First-principles data

Formula; Space group; Method; Remark; Result
rhombohedral Na2AgPbF6; R3; DFT (r2SCAN); -; "VLT (10 nm film) 99 %; hyperbolic window width 0.00 eV; average imaginary part of the interband relative permittivity (800–2500 nm) 3.0"
orthorhombic Y3Ru3Ga; Cmcm; DFT (r2SCAN); -; "Drude plasma frequency 2.67 eV; root-mean-square Fermi velocity 3.14 ×10⁵ m/s; ρ0λ product 23.2 ×10⁻¹⁶ Ω m²; minimum plasma frequency 2.41 eV; largest principal value of ωp 2.88 eV; ρ0λ along the best axis 17.8 ×10⁻¹⁶ Ω m²"
BaPt deposited on a-HfSiO4; -; DFT (r2SCAN); a learned potential made the glass; "electrode work function (WF) after interface cleavage 2.25 eV; unrelaxed work of separation 1.75 J m-2"
monoclinic Y6C3SeS2; C2/m; DFT (r2SCAN); -; "electron density-of-states effective mass 0.58 m_0; effective density of states in the conduction band at 300 K 1.1e+19 per cm³; energy difference between the first and second conduction bands 0.84 eV; effective mass of a hole (m*h) 0.46 m_0; effective hole mass for density of states calculations 0.65 m_0; effective valence band density of states (300 K) 1.3e+19 per cm³"